| Formula | Symmetry | Case | Functional | Remark | Result | measured |
|---|---|---|---|---|---|---|
| 27R-SiC | #160 | - | r²SCAN | - | high-frequency relative permittivity 6.62; ionic dielectric constant ε_ion 3.33; refr. index 2.57; optical birefringence 0.046; sub-bandgap reflectance 0.194; α_e 3.22 Å³ per formula unit | SiC (3C, F-43m): electronic permittivity 6.52 (index squared extrapolated to zero photon energy, refractive index extrapolation); SiC (moissanite, P63mc): refractive index 2.67; SiC (phase not stated): size of the birefringence 0.043 (single crystal, at 589 nm) |
| CuAl2-type Ta2Ni | I4/mcm | - | GGA-PBEsol | - | product of resistivity and electron mean free path along the c direction 8.301 10⁻¹⁶ Ω m² | - |
| Mg₃TeSe₂ | #9 | - | r2SCAN+rVV10 | - | modulus of elasticity in shear 16 GPa; Young's modulus (Y) 42 GPa | - |
| La₃Te₂S | #12 | - | r2SCAN+rVV10 | - | real part of the dielectric function at 633 nm 0.18; optical dielectric constant (imaginary part, 633 nm) 2.9 | - |
| P3121 AlAsO4(01-12) on R-3c Al2O3(01-12) | - | - | r2SCAN+rVV10 | - | work per unit area to separate the interface into two free surfaces 1.86 J/m²; smallest cross-interface atomic separation 1.76 Å | - |
| Ir₃Zn₇ | #12 | (100) surface, thickness t = 20.0 Å | r²SCAN | - | D(E) averaged from about 0.2 eV below to about 0.2 eV above E_F 0.309 states/eV per atom | - |
| La2Pd4P3 | I-4m2 | - | r²SCAN | metallic, and in good metals electrons carry most of the heat | K/G 2.55; speed of sound (longitudinal) 4.99 km/s; sound velocity v_T (shear mode) 2.54 km/s; average elastic wave velocity v_m 2.84 km/s; Debye temperature 317 K; glass limit of κ_lat 0.79 W m-1 K-1 | - |
| TlWH₂Cl₈ | #2 | - | r2SCAN+U+rVV10 | - | electron effective mass m* 2.00 m0 | - |
| C₈H₁₀N₂O₆ | #1 | P = 1.5 GPa | evGW0@r2SCAN | - | computed min. direct gap 6.409 eV | - |
| CdIn₂SiO₆ | #148 | - | GGA-PBEsol | - | electron effective mass m* 0.20 m0 | - |
| VRhAs | #62 | - | r²SCAN | - | EFG V_zz (V) 2.14 ×10²¹ V/m²; asymmetry parameter of the electric field gradient at V 0.55; V NQCC (absolute value) 2.69 MHz; highest NQR transition frequency for V 0.558 MHz; EFG V_zz (Rh) 0.67 ×10²¹ V/m²; asymmetry parameter of the electric field gradient at Rh 0.85 | - |
| Ag₃AuF₁₂ | #2 | (010) surface, outermost layer half a plane of F, subsurface 2 F and F and, on the other side, outermost layer half a plane of F, subsurface Ag₂F₂ | r²SCAN | The work function lies outside the usual range, so it may be wrong | mean surface energy γ 0.55 J/m²; mean tensile surface stress averaged over in-plane directions 0.2 N/m | - |